| compound | symmetry | functional | remark | result | experimental value |
|---|---|---|---|---|---|
| Ag4TeF10 | I4/m | r2SCAN | - | Curie temperature 63 K; mean field temperature 184 K; Curie Weiss temperature 184 K; magnon bandwidth 338 meV | - |
| triclinic AgNi₂F₆ | P1̄ | r2SCAN+U | - | Curie temperature 71 K; mean field temperature 138 K; Curie Weiss temperature -80 K; magnon bandwidth 122 meV; spin wave stiffness 57 meV Å²; exchange stiffness 0.74 pJ/m | - |
| ZnVP2O7 | P-1 | r2SCAN+U | - | Curie temperature 3.4 K; mean field temperature 4.9 K; Curie Weiss temperature 4.9 K; magnon bandwidth 1.4 meV; spin wave stiffness 3.4 meV Å²; exchange stiffness 0.03 pJ/m | - |
| orthorhombic K₂LiVAs₂ | Ibam | r2SCAN | - | Curie temperature 239 K; mean field temperature 1380 K; Curie Weiss temperature 1380 K; magnon bandwidth 843 meV | - |
| cubic TiNi₄Rh | F4̄3m | r2SCAN | - | Curie temperature 289 K; mean field temperature 363 K; Curie Weiss temperature 197 K; magnon bandwidth 571 meV | - |
| rhombohedral SrIrF₆ | R3̄ | r2SCAN | - | Curie temperature 0.73 K; mean field temperature 0.98 K; Curie Weiss temperature 0.98 K; magnon bandwidth 1.0 meV; spin wave stiffness 2.4 meV Å²; exchange stiffness 0.01 pJ/m | - |
| tetragonal MnF₄ (manganese tetrafluoride) | I4₁md | r2SCAN+U | - | Curie temperature 14 K; mean field temperature 23 K; Curie Weiss temperature 23 K; magnon bandwidth 8.7 meV; spin wave stiffness 6.2 meV Å²; exchange stiffness 0.13 pJ/m | MnF4 (amorphous): Curie-Weiss temperature -10 K (90 to 295 K, magnetic susceptibility) |
| tetragonal Pd₄Cu | I4/mmm | r2SCAN | - | Curie temperature 205 K; mean field temperature 284 K; Curie Weiss temperature 284 K; magnon bandwidth 376 meV | - |
| orthorhombic ZnMnO₃ | Pnma | r2SCAN+U | - | Curie temperature 36 K; mean field temperature 80 K; Curie Weiss temperature 80 K; magnon bandwidth 23 meV; spin wave stiffness 12 meV Å²; exchange stiffness 0.26 pJ/m | ZnMnO3 (ilmenite, R-3): Curie-Weiss temperature 6 K (dc susceptibility) |
| FrRa2Ni2F9 | R3m | r2SCAN+U | - | Curie temperature 30 K; mean field temperature 84 K; Curie Weiss temperature -88 K; magnon bandwidth 22 meV | - |
| La5Sn3C | P63/mcm | r2SCAN | - | Curie temperature 26 K; mean field temperature 35 K; Curie Weiss temperature 33 K; magnon bandwidth 172 meV | - |
| hexagonal Y₂Co₃Ge | P6₃/mmc | r2SCAN | - | Curie temperature 608 K; mean field temperature 1260 K; Curie Weiss temperature 1260 K; magnon bandwidth 864 meV | - |
| monoclinic C₁₂H₈FeMoN₂O₄ | P2₁/m | r2SCAN+rVV10 | - | Curie temperature 16 K; mean field temperature 48 K; Curie Weiss temperature 48 K; magnon bandwidth 9.2 meV; spin wave stiffness 12 meV Å²; exchange stiffness 0.06 pJ/m | - |
| Li2MnNpO6 | P1 | r2SCAN+U | - | Curie temperature 46 K; mean field temperature 56 K; Curie Weiss temperature 56 K; magnon bandwidth 13 meV; spin wave stiffness 44 meV Å²; exchange stiffness 0.65 pJ/m | - |
| rhombohedral Ni₂ScAsO₆ | R3 | r2SCAN+U | - | Curie temperature 16 K; mean field temperature 42 K; Curie Weiss temperature -45 K | - |
| quadruple perovskite calcium copper ruthenate | - | r2SCAN | - | Curie temperature 313 K; mean field temperature 475 K; Curie Weiss temperature 146 K; magnon bandwidth 408 meV | - |
| trigonal BaBiOsO₆ | P312 | r2SCAN | - | Curie temperature 219 K; mean field temperature 327 K; Curie Weiss temperature 327 K; magnon bandwidth 259 meV | - |
| orthorhombic KVO(PO₄) (potassium vanadyl phosphate) | P2₁2₁2₁ | r2SCAN+U | - | Curie temperature 3.1 K; mean field temperature 4.8 K; Curie Weiss temperature 4.8 K; magnon bandwidth 4.8 meV; spin wave stiffness 7.9 meV Å²; exchange stiffness 0.03 pJ/m | - |
| hexagonal La₃Y₂Sn₃ | P6₃/mcm | r2SCAN | - | Curie temperature 242 K; mean field temperature 333 K; Curie Weiss temperature 320 K; magnon bandwidth 684 meV | - |
| Cu3SnO4 | I-42m | r2SCAN | - | Curie temperature 101 K; mean field temperature 117 K; Curie Weiss temperature 117 K; magnon bandwidth 76 meV | - |
| V4Mn3Ir | Pmmm | r2SCAN | may be wrong, to judge by measurements | Curie temperature 2420 K; mean field temperature 3240 K; Curie Weiss temperature -4960 K; magnon bandwidth 871 meV | - |
| tetragonal Mn₃FeN₄ | I4̄2m | r2SCAN | - | Curie temperature 1100 K; mean field temperature 1600 K; Curie Weiss temperature -1420 K; magnon bandwidth 426 meV | - |
| tetragonal Cs₂Cu₂CrS₄ | P4₂/mcm | r2SCAN | - | Curie temperature 9.5 K; mean field temperature 12 K; Curie Weiss temperature 12 K; magnon bandwidth 4.7 meV; spin wave stiffness 23 meV Å²; exchange stiffness 0.08 pJ/m | - |
| rhombohedral Ba₂La₂NiW₂O₁₂ | R3̄m | r2SCAN+U | - | Curie temperature 0.51 K; mean field temperature 1.1 K; Curie Weiss temperature 1.1 K; magnon bandwidth 0.42 meV | - |